Computed values

When Co5PaH2 (space group Cmmm, no. 65) is calculated with r2SCAN, the unit cell volume is 175.8 Å³ and the number of atoms in the cell is 16.